DFT results

When monoclinic K2ZnZr2F12·6H2O (space group P21/c) is calculated with DFT (r2SCAN), the me* (DOS) is 21 m₀, the effective density of states in the conduction band at room temperature is 2.4e+21 per cm³, the energy separation between the two lowest conduction bands is 0.00 eV, the valence-band hole effective mass is 17 m₀, the DOS effective mass m*_DOS (holes) is 15 m₀ and the effective density of states at the valence band edge at room temperature is 1.5e+21 per cm³.
We ran DFT (r2SCAN) on orthorhombic As2NaPd5 (space group Immm) and found that its interband contribution to ε2 at 3 eV is 10 and its interband contribution to ε2 at 5 eV is 4.1.
We ran r²SCAN, against HSE06's band edges on Ni_i in triclinic Bi7O18Ta3 (space group P1) and found that its EC − ED is 1.06 eV and its trap depth of the deepest defect level, relative to the nearest band edge is 1.30 eV.
When orthorhombic CdF2O2Te (space group Cmcm) is calculated with hybrid DFT (HSE06), the computed minimum direct band gap is 5.38 eV and the computed Eg^SOC is 4.96 eV.